Calculated properties

| Crystal | Space group | System | Method | Remark | Result |
|---|---|---|---|---|---|
| HZO (HfZrO4) | No. 115 | - | r2SCAN meta-GGA | signs depend on the cell's orientation | r51 Pockels coefficient -0.81 pm/V; r13 Pockels coefficient -0.63 pm/V |
| Cu2GeTeS2 | Cc | - | r2SCAN+rVV10 | - | ρ 5.26 g/cm3; E_hull (compound itself excluded from the hull) 63 meV atom⁻¹; crystal binding energy relative to isolated atoms 3.76 eV/atom |
| NH4Te2 | I-42m | - | r2SCAN+rVV10 | - | average N Bader charge -1.16 e; average H Bader charge 0.47 e; average Te Bader charge -0.36 e |
| iron diboride (FeB2) | No. 191 | - | GGA-PBEsol | - | magnetic moment per atom 0.21 μB per atom |
| CsClO4 | Pnma | holes | HSE06 + spin-orbit coupling | The holes are so heavy that they may hop rather than move in bands, which the calculation assumes | (PF/τ)_max (300 K) 3.9 ×10¹⁰ W/(m K² s); (PF/τ)_max (600 K) 3.6 ×10¹⁰ W/(m K² s); (PF/τ)_max (900 K) 3.1 ×10¹⁰ W/(m K² s) |
| Zr2AgZn | No. 99 | - | r2SCAN meta-GGA | - | EFG Vzz (Ag) -3.85 ×10²¹ V/m²; asymmetry parameter of the electric field gradient at Ag 0.00; EFG Vzz (Zn) -1.39 ×10²¹ V/m²; asymmetry parameter of the electric field gradient at Zn 0.00; magnitude of the Zn quadrupole coupling constant 4.10 MHz; highest Zn NQR frequency 1.23 MHz |
| CsLiCdF6 | No. 149 | - | r2SCAN meta-GGA | - | wavenumber of the lowest-lying optical phonon at the Brillouin zone centre (negative if imaginary) 52.19 cm^-1 |
| Na3POS3 | Cmc21 | - | r2SCAN meta-GGA | - | K/G 2.04; longitudinal speed of sound 4.77 km s⁻¹; vt 2.60 km s⁻¹; average sound speed v_avg 2.90 km s⁻¹; Debye temperature θD 317 K; minimum lattice contribution to the thermal conductivity 0.75 W/m-K |
| C14H16N2S | No. 2 | - | r2SCAN+rVV10 | - | G 5.5 GPa; E 14.0 GPa; Poisson coefficient 0.27; ρ 1.34 g/cm3; K 9.8 GPa; universal elastic anisotropy (AU) 2.8 |
| TiAu4 | No. 87 | - | r2SCAN meta-GGA | metallic, and in good metals electrons carry most of the heat | K/G 3.60; longitudinal speed of sound 3.64 km s⁻¹; vt 1.64 km s⁻¹; average sound speed v_avg 1.85 km s⁻¹; Debye temperature θD 214 K; minimum lattice contribution to the thermal conductivity 0.58 W/m-K |
| VFe2Pt2 | No. 12 | - | r2SCAN meta-GGA | doubtful | DOS within ~0.2 eV of EF 0.668 states/eV per atom; spin polarisation near the Fermi level -22.18 %; highest spin moment of any atom 3.003 Bohr magnetons |
| L21 ZrRu2Sn | - | -0.5% (001) biaxial strain | MS-PBEl | - | mean atomic volume 16.5 A^3/atom |
| PuP5 | No. 11 | - | r2SCAN meta-GGA | - | hole effective mass at 8° from the a axis 0.90 m_0; m*h,b 2.2 m_0; hole effective mass at 8° from the normal to the ab plane 2.7 m_0 |
| PZT 75/25 (Pb4Zr3TiO12) | No. 8 | - | r2SCAN meta-GGA | signs depend on the cell's orientation | second-order non-linear optical coefficient d11 -6.54 pm/V; second-order non-linear optical coefficient d32 5.66 pm/V; second-order non-linear optical coefficient d31 2.60 pm/V; second-order non-linear optical coefficient d13 -2.57 pm/V; second-order non-linear optical coefficient d12 0.95 pm/V; second-order non-linear optical coefficient d33 0.43 pm/V |
| BiMgTeO6 | No. 163 | - | r2SCAN + spin-orbit coupling | The undoped crystal's own electrons and holes change the coefficient by 10 μV/K or more up to 10²¹ per cm³ at 300 K, up to 10²¹ at 600 K and up to 10²¹ at 900 K, and the second set's often at heavier doping and lower temperature too. Those values hang on the overlap, and on giving electrons and holes the same relaxation time. r2SCAN can close a real gap. HSE06 gives these bands no gap | Seebeck coefficient Sa of the undoped material at 300 K -3 μV/K; Seebeck coefficient Sa of the undoped material at 600 K 4 μV/K; Seebeck coefficient Sa of the undoped material at 900 K 10 μV/K; Seebeck tensor component Scc at 300 K without doping 11 μV/K; Seebeck tensor component Scc at 600 K without doping 10 μV/K; Seebeck tensor component Scc at 900 K without doping 13 μV/K |
| InGaSSe2 | No. 9 | under biaxial strain of -1.5% in the (010) plane, other dimensions fixed | r2SCAN meta-GGA | - | wavenumber of the lowest-lying optical phonon at the Brillouin zone centre (negative if imaginary) 50.01 cm^-1; orientationally averaged electronic relative permittivity εr,∞ 6.441; zero-frequency electronic refractive index (directional average) 2.538 |